DFT results

## HfZr12In3 (space group P4/mmm)
r2SCAN results
width of the hyperbolic region: 0.00 eV
⟨ε$_2$^inter⟩ (800–2500 nm): 54

## BaAg3Si (space group P4/nmm)
r2SCAN results
D$_{calc}$: 7.01 g/cc
decomposition energy ΔE$_d$ (compound minus competing phases): 39 meV/atom
atomization energy per atom: 3.30 eV per atom
N(E$_F$): 0.43 per eV per atom

## cerussite (lead carbonate) (space group Pnma, #62), interstitial lithium ($\mathrm{Li_{i}}$)
r²SCAN with HSE06 band edges results
remark: further charges may be stable
E$_{ZPL}$ (hole capture, initial charge 0): 3.85 eV
E$_{rel}$ (h⁺ capture at q = 0): 1.50 eV
average phonon energy for hole capture in charge state 0: 41 meV
ΔE$_b$ (classical, nonradiative hole capture, q = 0): 0.92 eV
free-to-bound emission peak (radiative hole capture, initial q = 0): 2.35 eV
emission FWHM at 300 K for hole capture in charge state 0: 0.72 eV

## orthorhombic AIS
r2SCAN results
largest thickness-shear coupling k²: 5.2 %
largest effective transverse piezoelectric coefficient of a clamped film: 0.45 C m⁻²
maximum energy harvesting figure of merit: 2.4 GPa

## intermetallic TiRuPt (space group Cm, #8)
r2SCAN results
d$_{NN}$(Ti–Ru): 2.62 Å
closest Ru–Ru contact distance: 2.67 Å
d$_{NN}$(Ti–Pt): 2.68 Å

## Lu(OH)$_3$ (lutetium(III) hydroxide) (space group R$\bar{3}$, #148)
r2SCAN results
average Bader charge of Lu: 2.28 e
average Bader charge of O: -1.36 e
average Bader charge of H: 0.60 e

## AlB2-type lutetium diboride
r2SCAN results
width of the hyperbolic region: 0.00 eV
⟨ε$_2$^inter⟩ (800–2500 nm): 0.83

## Ge$_2$HfO$_8$Ti (space group I$\bar{4}$m2, #119)
r2SCAN results
energy offset between the first and second valence bands: 0.05 eV

## sodium zinc phosphide (NaZnP) (space group P4/nmm, #129), substitutional promethium impurity at the sodium site ($\mathrm{Pm_{Na}}$)
r²SCAN with HSE06 band edges results
remark: further charges may be stable; 4f levels left out
(2+/1+) CTL above the VBM: 1.22 eV
(2+/1+) CTL below the CBM: 0.55 eV

## BaS2O7 (space group P-1), (01-1) surface, ending in O over S and 2 O, from the bulk band edges
HSE06 results
VBM depth below vacuum: 9.73 eV

## AlB2-type yttrium diboride (space group P6/mmm, #191), at 300 K
r2SCAN results
phonon frequency below which 50% of the heat is carried: 135 1/cm
phonon frequency below which 90% of the heat is carried: 209 1/cm

## Sb$_2$O$_3$ (antimony(III) oxide) (space group Pccn, #56), substitutional iron impurity at the antimony site ($\mathrm{Fe_{Sb}}$), in the growth that favours it most
r²SCAN with HSE06 band edges results
remark: further charges may be stable
formation energy E$_f$ of the defect with charge -1 for a Fermi level at the top of the valence band: 2.97 eV
formation energy E$_f$ of the defect with charge -2 for a Fermi level at the top of the valence band: 5.88 eV